Simulation summary

monoclinic IrPdNi6Si8 (Pm) | GFN1-xTB (tight binding) (remark: doubtful: it relaxed to a cell whose proportions differ from the given one's by over 8%) | cell volume V: 229.3 Å³ | number of formula units Z: 1 | volume per atom: 14.33 Å³
rhombohedral Cu4Ni2Sn3Sb3 (R32) | HISS+SOC | unit cell volume (hexagonal axes): 649.2 Å³ | number of atoms in the cell: 36
trigonal titanium dioxide (P3221) | GGA-PBEsol | conventional cell volume: 177.3 Å³ | number of atoms in the cell: 9 | volume per atom: 19.70 Å³
KAsF6 (R-3) | GGA-PBEsol | unit cell volume (hexagonal axes): 396.0 Å³ | number of atoms in the cell: 24
tetragonal titanium diantimonide (I4/mcm) | GGA-PBE | unit cell volume: 262.7 Å³ | number of atoms in the cell: 12
YSi (Cmcm) | r²SCAN | unit-cell volume: 349.0 Å³ | number of formula units Z: 8 | volume per atom: 21.81 Å³
BiCuO2 (P2/c) | r²SCAN+U+rVV10 | conventional cell volume (8 atoms): 142.3 Å³
orthorhombic La2PtSi3 (Imm2) | r²SCAN | cell volume (12 atoms): 262.2 Å³
tetragonal WMo4 (I4/mmm) | GGA-PBE | volume of the conventional unit cell: 162.5 Å³ | number of atoms in the cell: 10 | volume per atom: 16.25 Å³
orthorhombic BaZnIn2Ge (Imm2) | GGA-PBEsol | cell volume (10 atoms): 252.7 Å³
Sc3Zr5Co4Si8 (Pm) | r²SCAN | unit cell volume: 321.0 Å³ | number of formula units Z: 1
TaSbO5 (Pmc21) | PET-MAD-S 1.6 (machine-learned potential) | cell volume: 216.6 Å³ | number of atoms in the cell: 14